Within r²SCAN, NbRuSi (F-43m) is found to have a volume of the unit cell of 206.0 Å³ and a number of atoms in the cell of 12.
Pb2S3 (C2/m) was studied in rVV10, where its volume of the unit cell equals 284.2 Å³ and its number of atoms in the cell equals 10.
tetragonal La$_2$P (I4/mmm, tetragonal) was studied in MACE-MPA-0 (machine-learned potential), where its volume of the unit cell (Z = 4) equals 321.6 Å³ and its volume per atom equals 26.80 Å³.
Within r²SCAN, monoclinic BaLa$_2$Ga$_2$As$_4$ (P2$_1$/c, monoclinic) is found to have a volume of the unit cell of 1000 Å³ and a number of formula units Z of 4.